Calculated properties

According to HSE, WLi<sub>5</sub>Br<sub>8</sub> (space group Cmmm, orthorhombic) has a calculated direct gap E<sub>g</sub>^dir of 3.35 eV. At the r²SCAN level, Zn<sub>3</sub>Hg<sub>2</sub>MgS<sub>6</sub> (space group P3m1, trigonal) (under 0.5 GPa pressure) shows a min. optical phonon freq. at Γ (imag. as negative) of 20.01 1/cm. At the r²SCAN level, AlZn<sub>4</sub>Mg (space group F-43m, cubic) shows a volume of 15.7 Å3/atom. According to r²SCAN, GaIrLa<sub>3</sub> (space group P-1, triclinic) has a (ρλ)_max (worst transport axis) of 41.3 ×10⁻¹⁶ Ω m². According to HSE, MnNa<sub>2</sub>F<sub>6</sub> (space group P-31m, trigonal) (remark: doubtful) has a hole effective mass m<sub>h</sub>* harmonically averaged over directions of 5.881 m0. At the r²SCAN level, LaMgSi2 (space group I41/amd) shows a dimensionless electron–phonon coupling (EPC) strength λ of 0.25, a relative contribution of the three lowest phonon branches to λ of 5 %, a critical temperature for superconductivity of 0.00 K, an anisotropic superconducting transition temperature of 0.00 K, an electronic heat capacity coefficient renormalised by electron-phonon coupling of 2.4 mJ/(K² mol of formula units) and a DOS at E<sub>F</sub> summed over both spin channels of 0.20 per eV per atom. According to r²SCAN, TiLa<sub>2</sub>O<sub>5</sub> (space group Pnma, orthorhombic) has a calculated band-gap energy of 3.84 eV. At the r²SCAN level, Ru2SnP (space group Pmmn) shows a reflectance at 450 nm of 43 %, a reflectance at 550 nm of 44 %, a reflectance at 633 nm of 46 % and a reflectance at 650 nm of 46 %.